DFT results

Crystal & Symmetry & Theory & Result \\
\hline
Cu6 Sn5 Yb3 & Immm & DFT (r2SCAN) & tin 5s occupation number per atom 1.3; mean energy of the filled tin 5s states measured from the Fermi level -7.78 eV; tin 5p occupation number per atom 3.0; mean energy of the filled tin 5p states measured from the Fermi level -2.98 eV \\
Co4 Ga4 La3 & I-43m & DFT (r2SCAN) & lanthanum 5d occupation number per atom 2.3; mean energy of the filled lanthanum 5d states measured from the Fermi level -2.26 eV; lanthanum 4f occupation number per atom 0.2; mean energy of the filled lanthanum 4f states measured from the Fermi level -1.26 eV; cobalt 3d occupation number per atom 7.8; mean energy of the filled cobalt 3d states measured from the Fermi level -1.91 eV \\
Co2 Ga4 Zr3 & C2/m & DFT (r2SCAN) & gallium 4p occupation number per atom 2.4; mean energy of the filled gallium 4p states measured from the Fermi level -2.70 eV \\
Ba2 In1 Pd3 & R-3m & DFT (r2SCAN) & indium 5p occupation number per atom 2.7; mean energy of the filled indium 5p states measured from the Fermi level -2.26 eV \\
Ge4 Pr1 Rh6 & P-6m2 & DFT (r2SCAN) & germanium 4p occupation number per atom 2.6; mean energy of the filled germanium 4p states measured from the Fermi level -4.05 eV \\
PbMgHgF6 & P-31c & DFT (r2SCAN) & fluorine 2p occupation number per atom 5.7; occupied F 2p band centre relative to the VBM -2.79 eV \\
B1 Te1 Zr3 & Cmcm & DFT (r2SCAN) & tellurium 5p occupation number per atom 4.2; mean energy of the filled tellurium 5p states measured from the Fermi level -4.82 eV \\
VMoB4 & Immm & DFT (r2SCAN) & vanadium 3d occupation number per atom 3.9; mean energy of the filled vanadium 3d states measured from the Fermi level -3.29 eV; molybdenum 4d occupation number per atom 5.1; mean energy of the filled molybdenum 4d states measured from the Fermi level -4.60 eV; boron 2p occupation number per atom 2.5; mean energy of the filled boron 2p states measured from the Fermi level -6.58 eV \\
Au1 Mg1 Pd2 & P4/mmm & DFT (r2SCAN) & palladium 4d occupation number per atom 9.5; mean energy of the filled palladium 4d states measured from the Fermi level -2.33 eV; gold 5d occupation number per atom 9.8; mean energy of the filled gold 5d states measured from the Fermi level -4.32 eV \\
Hf4Ni3Rh & Pmm2 & DFT (r2SCAN) & hafnium 5d occupation number per atom 3.0; mean energy of the filled hafnium 5d states measured from the Fermi level -2.52 eV; nickel 3d occupation number per atom 8.8; mean energy of the filled nickel 3d states measured from the Fermi level -2.37 eV; rhodium 4d occupation number per atom 8.3; mean energy of the filled rhodium 4d states measured from the Fermi level -3.31 eV \\
Eu5Pt4 & Pnma & DFT (r2SCAN) & europium 5d occupation number per atom 1.5; mean energy of the filled europium 5d states measured from the Fermi level -2.57 eV; europium 4f occupation number per atom 6.8; mean energy of the filled europium 4f states measured from the Fermi level -0.26 eV; platinum 5d occupation number per atom 9.1; mean energy of the filled platinum 5d states measured from the Fermi level -2.94 eV \\
Fe1 Ti4 Zn3 & P4/mmm & DFT (r2SCAN) & titanium 3d occupation number per atom 3.1; mean energy of the filled titanium 3d states measured from the Fermi level -1.66 eV; iron 3d occupation number per atom 6.9; mean energy of the filled iron 3d states measured from the Fermi level -2.12 eV; zinc 3d occupation number per atom 9.9; mean energy of the filled zinc 3d states measured from the Fermi level -7.31 eV \\
CsTl2AtF2 & P21/m & r2SCAN+rVV10 & astatine 6p occupation number per atom 5.3; occupied At 6p band centre relative to the VBM -0.95 eV; fluorine 2p occupation number per atom 5.7; occupied F 2p band centre relative to the VBM -3.12 eV \\
Ba2 O6 Pt1 Y1 & Fm-3m & DFT (r2SCAN) & barium 5p occupation number per atom 5.9; mean energy of the filled barium 5p states measured from the Fermi level -11.29 eV; yttrium 4d occupation number per atom 1.4; mean energy of the filled yttrium 4d states measured from the Fermi level -3.22 eV; platinum 5d occupation number per atom 7.3; mean energy of the filled platinum 5d states measured from the Fermi level -4.48 eV \\
CePt2 & Fd-3m & DFT (r2SCAN) & cerium 5d occupation number per atom 2.2; mean energy of the filled cerium 5d states measured from the Fermi level -3.27 eV; cerium 4f occupation number per atom 1.2; mean energy of the filled cerium 4f states measured from the Fermi level -0.49 eV; platinum 5d occupation number per atom 8.9; mean energy of the filled platinum 5d states measured from the Fermi level -3.68 eV \\
C12H14N2O3S3 & P-1 & r2SCAN+rVV10 & carbon 2p occupation number per atom 2.8; occupied C 2p band centre relative to the VBM -5.63 eV; hydrogen 1s occupation number per atom 0.7; occupied H 1s band centre relative to the VBM -5.76 eV; oxygen 2p occupation number per atom 4.5; occupied O 2p band centre relative to the VBM -5.03 eV \\